Formula & Symmetry & Method & Result \\
\hline
BaZrGe2O7 & C2 & r2SCAN & nearest-neighbour Ge–O distance 1.73 angstrom; nearest-neighbour Zr–O distance 2.05 angstrom; nearest-neighbour Ba–O distance 2.55 angstrom \\
SnCdCa$_2$Br$_8$ & P2/m, no. 10 & r2SCAN+rVV10 & nearest-neighbour Cd–Br distance 2.76 angstrom; nearest-neighbour Ca–Br distance 2.88 angstrom; nearest-neighbour Sn–Br distance 2.95 angstrom \\
InCo$_2$Sc & Pmma, no. 51 & r2SCAN & d$_{NN}$(Co–Co) 2.39 angstrom; nearest-neighbour Sc–Co distance 2.58 angstrom; nearest-neighbour Co–In distance 2.75 angstrom \\
CuInI2Br2 & P1 & r2SCAN+rVV10 & nearest-neighbour Cu–Br distance 2.46 angstrom; nearest-neighbour In–Br distance 2.56 angstrom; nearest-neighbour Cu–I distance 2.57 angstrom \\
Ni2WSe4 & I-42m & r2SCAN+rVV10 & nearest-neighbour Ni–Se distance 2.35 angstrom; nearest-neighbour W–Se distance 2.37 angstrom \\
CdPb$_5$Te$_6$ & C2/m, no. 12 & r2SCAN+rVV10 & nearest-neighbour Cd–Te distance 3.07 angstrom; nearest-neighbour Pb–Te distance 3.21 angstrom \\
Ce5Ga3 & I4/mcm & r2SCAN & d$_{NN}$(Ce–Ce) 2.90 angstrom; d$_{NN}$(Ga–Ga) 2.90 angstrom; nearest-neighbour Ce–Ga distance 3.07 angstrom \\
Ir$_3$Sm$_2$Ge$_5$ & Ibam, no. 72 & r2SCAN & nearest-neighbour Ir–Ge distance 2.39 angstrom; nearest-neighbour Sm–Ge distance 2.98 angstrom \\
K$_2$Rb$_2$F$_5$ & Cmce, no. 64 & r2SCAN & nearest-neighbour K–F distance 2.64 angstrom; d$_{NN}$(F–F) 2.69 angstrom; nearest-neighbour Rb–F distance 2.70 angstrom \\
UC10O2N2H10Cl4 & P-1 & r2SCAN+rVV10 & nearest-neighbour N–H distance 1.02 angstrom; nearest-neighbour H–C distance 1.08 angstrom; d$_{NN}$(C–C) 1.38 angstrom; nearest-neighbour U–O distance 1.78 angstrom; nearest-neighbour H–Cl distance 2.45 angstrom \\
La6Sn2TeSe3 & C2/m & r2SCAN+rVV10 & nearest-neighbour La–Se distance 3.08 angstrom; nearest-neighbour La–Sn distance 3.15 angstrom; nearest-neighbour La–Te distance 3.24 angstrom \\
AuAgBaSiTe$_4$ & C2, no. 5 & r2SCAN+rVV10 & nearest-neighbour Si–Te distance 2.51 angstrom; nearest-neighbour Au–Te distance 2.63 angstrom; nearest-neighbour Ag–Te distance 2.73 angstrom; nearest-neighbour Ba–Te distance 3.57 angstrom \\
TaMo3Ga2C2 & P3m1 & r2SCAN & nearest-neighbour Mo–C distance 2.11 angstrom; nearest-neighbour Ta–C distance 2.17 angstrom; nearest-neighbour Mo–Ga distance 2.72 angstrom \\
LaIrIn & C2/m & r2SCAN & nearest-neighbour Ir–In distance 2.73 angstrom; nearest-neighbour La–Ir distance 2.74 angstrom \\
GaLaSr$_2$O & P4/mmm, no. 123 & r2SCAN+rVV10 & nearest-neighbour Sr–O distance 2.51 angstrom; nearest-neighbour La–O distance 2.54 angstrom; nearest-neighbour La–Ga distance 3.55 angstrom \\
K4GdNp3O12 & Im-3m & r2SCAN & nearest-neighbour Np–O distance 1.99 angstrom; nearest-neighbour Gd–O distance 2.29 angstrom; nearest-neighbour K–O distance 3.03 angstrom \\
InBa$_4$Te$_5$ & I4, no. 79 & r2SCAN+rVV10 & nearest-neighbour In–Te distance 2.96 angstrom; nearest-neighbour Ba–Te distance 3.45 angstrom \\
spinel Sn$_3$N$_4$ & Fd-3m, no. 227 & r2SCAN & nearest-neighbour Sn–N distance 2.10 angstrom \\
ZnAg$_4$Y & C2/m, no. 12 & r2SCAN & d$_{NN}$(Zn–Zn) 2.51 angstrom; nearest-neighbour Ag–Zn distance 2.60 angstrom; nearest-neighbour Y–Ag distance 2.98 angstrom \\
CeLi$_2$I$_6$ & P-31m, no. 162 & r2SCAN+rVV10 & nearest-neighbour Li–I distance 2.99 angstrom; nearest-neighbour Ce–I distance 3.02 angstrom \\
PuCuBaTe$_4$ & P2$_1$/m, no. 11 & r2SCAN+rVV10 & nearest-neighbour Cu–Te distance 2.52 angstrom; nearest-neighbour Pu–Te distance 3.11 angstrom; nearest-neighbour Ba–Te distance 3.42 angstrom \\
Ra$_4$PoI$_5$ & Immm, no. 71 & r2SCAN+rVV10 & nearest-neighbour Ra–I distance 3.52 angstrom; nearest-neighbour Ra–Po distance 3.57 angstrom \\
Ag$_3$GdCl$_6$ & C2, no. 5 & r2SCAN+rVV10 & nearest-neighbour Gd–Cl distance 2.68 angstrom; nearest-neighbour Ag–Cl distance 2.70 angstrom \\
Cu$_2$YBr$_6$ & C2/c, no. 15 & r2SCAN+U+rVV10 & nearest-neighbour Cu–Br distance 2.36 angstrom; nearest-neighbour Y–Br distance 2.77 angstrom \\